Simulation summary

CuInSeS (I212121), (011) surface, ending in Se over In, from the bulk band edges / HSE / surface ionisation energy 5.65 eV
YI3 (R-3), (10-17) surface, ending in I over I and Y, from the bulk band edges / HSE / surface ionisation energy 6.95 eV
CaMn(BO3)2 (R-3), (10-14) surface, ending in O over O and B, from the bulk band edges / r²SCAN+U / surface ionisation energy 7.45 eV
Sr3Cu2Fe2O5S2 (I4/mmm), (101) surface, ending in FeO over O, from the bulk band edges / HSE / surface ionisation energy 5.09 eV